optB88-vdW gives tantalum zirconium carbide (Ta2ZrC3) (space group No. 139) a density of states within about 0.2 eV of the Fermi level of 0.308 states/eV per atom.
PBEsol predicts that cobalt telluride (CoTe) (space group No. 194) (remark: doubtful) has a density of states within about 0.2 eV of the Fermi level of 0.789 states/eV per atom, a mean Fermi velocity of 3.360 10⁵ m/s, a Drude plasma energy (mean over directions) of 4.872 eV and a Drude plasma energy (along c) of 5.075 eV.